Computed values

r²SCAN + SOC gives NiRh₃ (space group Pmmm) a total spin magnetisation (μ₀M_spin) of 0.37 T. r²SCAN + SOC gives Ba3V2O3S4 (space group P63) a total spin magnetisation (μ₀M_spin) of 0.09 T. r²SCAN + SOC gives Zr₆MnSe₂ (space group P-62m) a total spin magnetisation (μ₀M_spin) of 0.13 T. r²SCAN + SOC predicts that Ni₄PtIn (space group F-43m) has a total spin magnetisation (μ₀M_spin) of 0.26 T. r²SCAN + SOC predicts that La2Mg4CoPd (space group Amm2) has a total spin magnetisation (μ₀M_spin) of 0.08 T. r²SCAN + SOC predicts that Co2Ni5Rh5 (space group C2/m) has a total spin magnetisation (μ₀M_spin) of 1.00 T. r²SCAN + SOC predicts that CrSnO₄ (space group C2/m) has a total spin magnetisation (μ₀M_spin) of 0.36 T. r²SCAN + SOC gives Y2CoNi3P4 (space group P-4m2) a total spin magnetisation (μ₀M_spin) of 0.13 T. r²SCAN + SOC gives CsMg₄Mn₆O₁₅ (space group Im-3m) a total spin magnetisation (μ₀M_spin) of 0.85 T. r²SCAN + SOC predicts that Fe6NiRh5 (space group Immm) has a total spin magnetisation (μ₀M_spin) of 1.89 T. r²SCAN + SOC gives BaNi6P2 (space group P4/mmm) a total spin magnetisation (μ₀M_spin) of 0.16 T. r²SCAN + SOC gives Zr₄Fe₂In₅ (space group P2/m) a total spin magnetisation (μ₀M_spin) of 0.09 T.